{"formula": "MoVSeTe3", "sg": "No. 156", "xc": "SOGGA", "remark": "another spin order may be lower", "magnetic moment per formula unit [μB]": 0.84}
{"formula": "Rb2VF2Br4", "sg": "No. 139", "xc": "LDA+U", "remark": "other calculations of this phase find no net moment", "total spin moment per formula unit [μB]": 1.00}
{"formula": "aluminum monosulfide", "sg": "No. 194", "xc": "r²SCAN+rVV10", "magnetic moment [μB per formula unit]": 0.00}
{"formula": "CsYbCl3 (cesium ytterbium chloride)", "sg": "No. 221", "xc": "GGA-PBE", "total magnetic moment per formula unit [μB]": 0.00}